DFT results

r²SCAN run on bismuth sesquioxide [R-3c] finished: net magnetic moment = 0.00 μB/formula unit
mBEEF run on NbFe [Pm-3m] finished: magnetic moment = 1.14 μB per formula unit
GGA-PBEsol run on La6GdSe8 [Fm-3m] (remark: another spin order may be lower) finished: net moment = 6.72 μB/formula unit
HSE run on Gd3GaO [Pm-3m] (remark: not the ground state) finished: total magnetic moment = 22.54 μB/formula unit
LDA (VWN) run on ErNbC2 [R-3m] (remark: another spin order may be lower) finished: magnetic moment = 2.75 μB per formula unit
r²SCAN+rVV10 run on wolframite indium orthotantalate finished: magnetic moment per formula unit = 0.00 μB
r²SCAN run on SrSi(PO4)2 [P-3] finished: magnetic moment per formula unit = 0.00 μB
r²SCAN+rVV10 run on MgGeBi2 [P-4m2] finished: total spin moment per formula unit = 0.00 μB
r²SCAN+rVV10 run on Pt2SnVSe6 [Pm] (remark: the magnetic order is undecided) finished: net moment per formula unit = 1.35 μB
r²SCAN run on Sr2PbO3 [C2] finished: total spin moment = 0.00 μB/formula unit
r²SCAN+rVV10 run on Sr3Mn4Hg2P6 [C2/m] finished: magnetic moment = 0.00 μB per formula unit
r²SCAN run on LaPrMg4 [P4/nmm] (remark: 4f moments left out) finished: total magnetic moment per formula unit = 0.00 μB
GGA-PBE run on Li4MoO4 [I4/m] (remark: doubtful: the k-mesh, or the interpolation on it, may be too coarse; another spin order may be lower) finished: magnetic moment = 0.60 μB per formula unit
r²SCAN+rVV10 run on Ta2W6NbCo [Amm2] (remark: another spin order may be lower) finished: net moment = 2.00 μB per formula unit
r²SCAN+U run on K2Cr3SbO8 [P2_1/c] finished: total spin moment = 0.00 μB/formula unit
r²SCAN run on ZrMoP [P-62m] finished: net magnetic moment = 0.00 μB/formula unit
GGA-PBE run on Hf3Ir2Pt13Sn2 [P4/mmm] finished: net moment = 0.00 μB/formula unit
GGA-PBEsol run on ScVAsPO8 [Cm] (remark: another spin order may be lower) finished: total spin moment = 2.00 μB/formula unit
r²SCAN+U run on NiZr2O5 [P2_1/c] finished: magnetic moment per formula unit = 0.00 μB
GGA-PBEsol run on Ba2AsVO6 [Amm2] (remark: doubtful: the k-mesh, or the interpolation on it, may be too coarse; another spin order may be lower) finished: total magnetic moment = 0.75 μB per formula unit
MS-B86bl run on Ru5Rh3 [Im-3m] (remark: another spin order may be lower) finished: net magnetic moment = 5.38 μB per formula unit
PBE+U run on BaSrCoF6 [Aea2] (remark: another spin order may be lower) finished: magnetic moment per formula unit = 3.00 μB
r²SCAN run on K2Na4Mn3O6 [C2/c] finished: magnetic moment = 0.00 μB per formula unit
r²SCAN run on Nb16Co16AlGe12Si3 [I-43m] finished: total spin moment = 0.00 μB per formula unit